Simulation summary

r2SCAN gives Na₂PuSbS₄ (P2/m, monoclinic) an electron density-of-states effective mass of 10 m₀, an effective density of states for electrons at T = 300 K of 8.3e+20 cm^-3, an E(next same-spin CB) − E(lowest CB) of 0.00 eV, an effective hole mass of 11 m₀, a density of states effective mass of holes of 5.3 m₀ and a VB effective density of states at 300 K of 3e+20 cm^-3.
r2SCAN gives RaZnO₂ (P3₁21, trigonal) an electron band mass of 0.31 m₀.
r2SCAN predicts that Sr₂Pd₃AuGa₄ (P4̄m2, tetragonal) has a density of states at the Fermi energy of 0.48 per eV per atom.
r2SCAN+rVV10 gives Sc₄AuNi₂Zn (R3̄m, rhombohedral) a V/N of 17.1 Å3/atom.
r2SCAN+rVV10 gives GeSiTe3 (P-31m) a V/N of 29.0 Å3/atom.
r2SCAN gives Nb4Ni4Si7 (I4/mmm) a u_rms,∥c(Nb, 298 K) of 0.057 Å, a root mean square atomic displacement (Nb, ⊥ c, 298 K) of 0.055 Å, a u_rms,∥c(Ni, 298 K) of 0.058 Å, a root mean square atomic displacement (Ni, ⊥ c, 298 K) of 0.068 Å, a u_rms,∥c(Si, 298 K) of 0.075 Å and a root mean square atomic displacement (Si, ⊥ c, 298 K) of 0.062 Å.
r2SCAN+U predicts that RbNiFeF₆ (P312, trigonal) has an electric field gradient (EFG) Vzz at rubidium nuclei of -5.09 ×10²¹ V/m², a Rb quadrupolar asymmetry parameter ηQ of 0.00, an absolute value of eQV_zz/h at the rubidium nucleus of 16.4 MHz, a highest nuclear quadrupole resonance frequency of rubidium of 8.21 MHz, an electric field gradient (EFG) Vzz at nickel nuclei of 0.73 ×10²¹ V/m² and a Ni quadrupolar asymmetry parameter ηQ of 0.00.
r2SCAN+rVV10 with HSE06 band edges predicts that monolayer GeSe supported on Pd(100) (remark: the sheet didn't stay whole; this method failed a lab check: a barrier's change between two contacts, against spectra) has a ΦBn of 0.819 eV and a ΦBp of 1.051 eV.
r2SCAN+rVV10 shifted to the HSE06 gap predicts that Cs2(N3)Br (P4/mbm) has a refractive index perpendicular to the c axis at 589 nm of 1.84 and a refractive index nc at 589 nm of 1.65.
r2SCAN predicts that CrB-type YGe (Cmcm, orthorhombic) has a ħω_ph at 50% of cumulative ρ(77 K) of 16 meV.
PBEsol+DMFT gives TiMoSnS6 (R3) a largest paramagnetic-state d-shell local moment at long times of 0.408 μ_B and a max. d-shell μ_inst of 1.863 μ_B.
MACE-MPA-0 (machine-learned potential) predicts that Li₂MnCl₄ (I4̄2m, tetragonal) (remark: without LO-TO splitting) has a top zone-centre optical mode of 310 cm^-1.